Computed values

Ba₄Ge₃Mg₄Si [No. 6] | r²SCAN | unit cell volume (12 atoms) 338.7 Å³ | volume per atom 28.23 Å³